DFT results

When Ag₂ZnSnS₄ (silver zinc tin sulfide) (I-42m) (+1% biaxial strain in the (110) plane, other dimensions held) is calculated with PET-OMAD-S (machine-learned potential), the E_strain is 2.024 meV atom⁻¹ and the mean biaxial stress (tension positive) is 1.406 GPa.